r2SCAN with HSE06 band edges gives an aluminum-on-gallium substitution in corundum-type gallium(III) oxide a PL band width W(300 K) for electron capture by the +1 state of 0.72 eV.

r2SCAN with HSE06 band edges gives S vacancy in Y4Si2O7S3 in I41/amd (site 4a at 0 0.75 0.12) (remark: further charges may be stable) an emission bandwidth at room temperature for hole capture by a center of charge +1 of 0.56 eV.

r2SCAN with HSE06 band edges predicts that an oxygen vacancy in X1-lutetium oxyorthosilicate (site multiplicity 4, Wyckoff letter e, coordinates 0.4 0.7 0.5) (remark: further charges may be stable) has a PL band width W(300 K) for electron capture by the +1 state of 0.76 eV.

r2SCAN with HSE06 band edges predicts that a carbon-on-nitrogen substitution in SrSi7N10 in No. 7 (2a (0.63, 0.13, 0.3)) has a PL band width W(300 K) for electron capture by the 0 state of 0.75 eV.

r2SCAN with HSE06 band edges predicts that interstitial Sr in matlockite-type SrClF in P4/nmm (remark: further charges may be stable) has an emission bandwidth at room temperature for hole capture by a center of charge +1 of 0.55 eV.

DD-RSH-CAM predicts that a hafnium-on-gallium substitution in ZB gallium arsenide has an emission bandwidth at room temperature for hole capture by a center of charge 0 of 0.19 eV.

r2SCAN+rVV10 with HSE06 band edges predicts that a scandium self-interstitial in Sr3ScP3 in No. 14 (remark: further charges may be stable) has an emission bandwidth at room temperature for hole capture by a center of charge +2 of 0.27 eV.

r2SCAN+rVV10 with HSE06 band edges predicts that a calcium vacancy in SrCa2Te3 in No. 71 has a PL band width W(300 K) for electron capture by the -1 state of 0.31 eV.